DFT results

Calculations on MgTiGa6 (P4/mmm) with HSE06 yield a density of states within about 0.2 eV of the Fermi level of 0.353 states/eV per atom.